Calculated properties

formula & symmetry & theory & remark & calculated band-gap energy [eV] \\
\hline
BiGaSeTe2 & R-3m, no. 166 & HSE06 & doubtful & 0.21 \\